DFT results

LaNb2O6 (C2/m) was studied in DFT-r2SCAN, where its CIELAB lightness L* equals 43, its redness (a*) equals 2, its b* (CIELAB color) equals 7 and its C* equals 7.
Within DFT-r2SCAN, Zr4C2SbSe (P-6m2) is found to have a CIELAB lightness L* of 76, a redness (a*) of 0.00, a b* (CIELAB color) of 9 and a C* of 9.
Within DFT-r2SCAN, Pd8Pt2In (C2/m) is found to have a CIELAB lightness L* of 86, a redness (a*) of 1, a b* (CIELAB color) of 4 and a C* of 4.
Within DFT-r2SCAN, Zr2TaFe (P4mm) is found to have a CIELAB lightness L* of 81, a redness (a*) of 1, a b* (CIELAB color) of 4 and a C* of 4.
LaCo2BP (I4mm) was studied in DFT-r2SCAN, where its CIELAB lightness L* equals 76, its redness (a*) equals 2, its b* (CIELAB color) equals 11 and its C* equals 11.
Within DFT-r2SCAN, Sc6Ni5Rh (Cmmm) is found to have a CIELAB lightness L* of 65, a redness (a*) of 9, a b* (CIELAB color) of -2 and a C* of 9.
Within DFT-r2SCAN, Mg3Hf5 (Pmm2) is found to have a CIELAB lightness L* of 82, a redness (a*) of 1, a b* (CIELAB color) of 3 and a C* of 3.
Within DFT-r2SCAN, Ba2Pt4InSn3 (P-4m2) is found to have a CIELAB lightness L* of 83, a redness (a*) of -5, a b* (CIELAB color) of 18 and a C* of 18.